First-principles data

Ta4FeIr3 [I4/mmm]; r²SCAN; volume of the conventional unit cell (16 atoms) 247.1 Å³; volume per atom 15.45 Å³
AlN [P6_3/mmc, #194]; LDA; unit-cell volume (4 atoms) 32.96 Å³
HfSnO4 [P2_12_12, #18]; r2SCANh; cell volume V (12 atoms) 143.5 Å³
ε-NbN [P6_3/mmc, #194]; GGA-PBE; unit cell volume (Z = 4) 86.72 Å³
SnN [Fm-3m, #225]; r²SCAN; cell volume V (8 atoms) 114.4 Å³
ordered Ga0.5Al0.5Sb [P-4m2, #115]; WC; unit cell volume 115.4 Å³; number of atoms in the cell 4
IrAl2 [Fm-3m, #225]; HSE06; unit cell volume 200.1 Å³; number of formula units Z 4; volume per atom 16.68 Å³
CuNi3Zn4 [I4/mmm]; PET-OMat-S (machine-learned potential); volume of the conventional unit cell (Z = 2) 195.6 Å³; volume per atom 12.23 Å³
SrCaZnGa [Amm2]; PET-OMat-S (machine-learned potential) (remark: doubtful: it relaxed to a cell whose proportions differ from the given one's by over 8%); unit cell volume (8 atoms) 234.3 Å³
Sr3Ag2As3 [C2/c, #15]; r²SCAN; unit cell volume (Z = 4) 862.4 Å³
InGa2P3 [C2/m, #12]; PET-OMat-S (machine-learned potential); unit cell volume 548.4 Å³; number of formula units Z 4
trirutile-type MgTa2O6; HSE06; unit-cell volume (18 atoms) 204.8 Å³
ordered Na1.5Li0.5USe3 [C2/m, #12]; r2SCAN+rVV10; cell volume (24 atoms) 600.7 Å³; volume per atom 25.03 Å³
NaPtRhO4 [Imma, #74]; r²SCAN; unit-cell volume (Z = 4) 345.2 Å³
Na3Co4Sn13 [Pm-3n]; r²SCAN; cell volume (Z = 2) 874.4 Å³
MgSiP2 [Pna2_1, #33]; PBE+D3(BJ); unit cell volume (Z = 4) 332.6 Å³
ordered CdS0.2Se0.4Te0.4 [R3m, #160]; PET-OMat-S (machine-learned potential); unit cell volume (hexagonal axes) 752.5 Å³; number of atoms in the cell 30
ScGe2SbS5 [P3m1, #156]; rev-vdW-DF2; volume of the conventional unit cell (Z = 1) 192.7 Å³
β-ZrSi [Cmcm, #63]; r²SCAN; cell volume V (8 atoms) 141.0 Å³; volume per atom 17.62 Å³
Hf2SnO6 [P4_2/mnm, #136]; r2SCAN+rVV10; cell volume V (18 atoms) 222.3 Å³
K2RaNb2O7 [I4/mmm, #139]; r²SCAN; unit cell volume (24 atoms) 360.2 Å³; volume per atom 15.01 Å³
HfZrCSb [P-6m2, #187]; optB86b-vdW; cell volume 140.4 Å³; number of atoms in the cell 8
ordered Ta0.5Nb0.5 [R-3m, #166]; GGA-PBEsol; unit cell volume (hexagonal axes) 326.5 Å³; number of atoms in the cell 18; volume per atom 18.14 Å³
fluorite-type CoSi2 [Fm-3m, #225]; GGA-PBE; cell volume V (12 atoms) 153.8 Å³